Computed values

cubic Nb-Mo-Ru compound Nb2MoRu [Fm-3m] by r2SCAN meta-GGA -> elongation of the equilibrium shape 1, flatness of the equilibrium shape 1, share of the equilibrium shape on its main form of face 44 %, mean surface energy of the equilibrium shape 2.857 J/m², formation energy of a 5 nm particle 0.075 eV per atom, sphericity of the equilibrium shape 0.97
hexagonal Ta2BS [P63/mmc] by r²SCAN+rVV10 -> elongation of the equilibrium shape 1, flatness of the equilibrium shape 1.47, share of the equilibrium shape on its main form of face 38 %, mean surface energy of the equilibrium shape 2.172 J/m², formation energy of a 5 nm particle -0.720 eV per atom, sphericity of the equilibrium shape 0.91
orthorhombic Ba2ZrO3 (barium zirconium oxide) [Immm] by r2SCAN meta-GGA -> elongation of the equilibrium shape 1.34, flatness of the equilibrium shape 1.27, share of the equilibrium shape on its main form of face 43 %, mean surface energy of the equilibrium shape 0.654 J/m², formation energy of a 5 nm particle -2.766 eV per atom, sphericity of the equilibrium shape 0.85
tetragonal MgTiNi2Sb2 (magnesium titanium nickel antimonide) [I-42d] by r²SCAN+rVV10 -> elongation of the equilibrium shape 1, flatness of the equilibrium shape 1, mean surface energy of the equilibrium shape 1.71 J/m², formation energy of a 5 nm particle -0.386 eV per atom
cubic Ti7MoN8 (titanium molybdenum nitride) [Fm-3m] by r2SCAN meta-GGA -> elongation of the equilibrium shape 1, flatness of the equilibrium shape 1, mean surface energy of the equilibrium shape 1.42 J/m², formation energy of a 5 nm particle -1.613 eV per atom
Sc5S2 [C2/c] by r²SCAN+rVV10 -> elongation of the equilibrium shape 1.08, flatness of the equilibrium shape 1.03, share of the equilibrium shape on its main form of face 13 %, mean surface energy of the equilibrium shape 1.328 J/m², formation energy of a 5 nm particle -0.938 eV per atom, sphericity of the equilibrium shape 0.97
MnFe14Co [Cmmm] by r2SCAN meta-GGA -> elongation of the equilibrium shape 1.003, flatness of the equilibrium shape 1, mean surface energy of the equilibrium shape 2.43 J/m², formation energy of a 5 nm particle 0.224 eV per atom, sphericity of the equilibrium shape 0.97
β-Mg2P2O7 [C2/m] by r2SCAN meta-GGA -> elongation of the equilibrium shape 1.49, flatness of the equilibrium shape 1.36, share of the equilibrium shape on its main form of face 65 %, mean surface energy of the equilibrium shape 0.71 J/m², formation energy of a 5 nm particle -2.708 eV per atom, sphericity of the equilibrium shape 0.826
tetragonal ZrCo2Si2 (zirconium cobalt silicide) [I4/mmm] by r2SCAN meta-GGA -> elongation of the equilibrium shape 1, flatness of the equilibrium shape 1.296, share of the equilibrium shape on its main form of face 41 %, mean surface energy of the equilibrium shape 2.33 J/m², formation energy of a 5 nm particle -0.497 eV per atom, sphericity of the equilibrium shape 0.94
triclinic CsSnS3 (cesium tin sulfide) [P-1] by r²SCAN+rVV10 -> elongation of the equilibrium shape 1.11, flatness of the equilibrium shape 1.89, share of the equilibrium shape on its main form of face 40 %, mean surface energy of the equilibrium shape 0.28 J/m², formation energy of a 5 nm particle -0.800 eV per atom, sphericity of the equilibrium shape 0.83
Rb2BaNb2O7 [I4/mmm] by r²SCAN+rVV10 -> elongation of the equilibrium shape 1, flatness of the equilibrium shape 2.94, share of the equilibrium shape on its main form of face 62 %, mean surface energy of the equilibrium shape 0.50 J/m², formation energy of a 5 nm particle -2.844 eV per atom, sphericity of the equilibrium shape 0.73